crystal, symmetry, system, functional, remark, result
SnAu2, Cmc21, -, PBEsol, -, density of electronic states g(E) within roughly 0.2 eV on either side of the Fermi level 0.354 states/eV per atom; polarization-averaged intraband plasma energy 5.953 eV; orientation-averaged ρλ product 12.73 10⁻¹⁶ Ω m²
beta-yttrium disilicate, -, "F-on-O substitution, 4i site at (0.38, 0, 0.71), under the growth conditions most favorable for the defect", r2SCAN with HSE06 band edges, -, formation energy in the +1 charge state with the Fermi level at the valence band maximum -3.04 eV; formation energy in the 0 charge state with the Fermi level at the valence band maximum 2.72 eV; formation energy in the -1 charge state with the Fermi level at the valence band maximum 7.66 eV
amorphous Y2O3, -, "interstitial O, mean over sites", r2SCAN, the same calculation in HSE06 failed its lab check; a learned potential made the glass, (0/+1) thermodynamic transition level above the valence band edge 0.25 eV; (-1/0) thermodynamic transition level above the valence band edge 1.03 eV; (-2/-1) thermodynamic transition level above the valence band edge 0.57 eV; (-2/0) thermodynamic transition level above the valence band edge 0.80 eV
SnNa8O6, P63cm, -, AMSET (on r2SCAN's bands), -, electron mobility in the photodiode 41.3 cm²/(V s); μp in the photodiode 0.6 cm²/(V s)
Zn2AgRhBa4, P-6m2, -, r2SCAN, -, ρ (I ∥ a) at 300 K 60 μΩ cm; resistivity parallel to c at 300 K 61 μΩ cm
Al5C3N, P63/mmc, "Si-on-Al substitution, Wyckoff 4e, x = 0, y = 0, z = 0.15", r2SCAN with HSE06 band edges, -, (0/+1) thermodynamic transition level above the valence band edge 2.30 eV; (0/+1) thermodynamic transition level below the conduction band edge 0.02 eV
SnPaN, P4/nmm, -, r2SCAN, -, "ħω_p (intraband, unscreened) 3.10 eV; smallest principal Drude plasma energy ħω_p 0.72 eV; lowest bulk plasmon energy 14.99 eV; percentage of solar radiation absorbed by an opaque slab 47 %; luminous transmittance of a 10 nm thick film 20 %; width of the hyperbolic region 0.18 eV"
IrCoV2, P4/mmm, -, r2SCAN + SOC, -, orbital moment of Co for c-axis magnetisation 0.046 μB; orbital moment per Co atom (M ∥ a) 0.048 μB
AgTaF6, C2/m, -, r2SCAN, -, energy above hull (E_hull) 10 meV per atom; cohesive energy of the solid 4.97 eV/atom; ρ 5.15 g/cm^3; ΔHf (incl. SOC) -2.952 eV/atom
R-3c PrAlO3(10-14) on Pm-3m SrTiO3(110), -, -, r2SCAN+rVV10 with HSE06 band edges, 4f levels left out, valence band offset of PrAlO3 with respect to SrTiO3 -0.191 eV; conduction band offset of PrAlO3 with respect to SrTiO3 1.92 eV
Pt2MnTa, I4/mmm, -, r2SCAN, -, formation energy -0.69 eV/atom
SnIn2Pd8, C2/m, -, r2SCAN, -, 4d-projected local density of states at the Fermi level per eV per palladium atom 0.33; 5s-projected local density of states at the Fermi level per eV per indium atom 0.093; 5p-projected local density of states at the Fermi level per eV per indium atom 0.38; 5s-projected local density of states at the Fermi level per eV per tin atom 0.10; 5p-projected local density of states at the Fermi level per eV per tin atom 0.43